At the DFT (r2SCAN) level, Mn3CN (space group Cmcm) shows a calculated energy gap of 0.00 eV.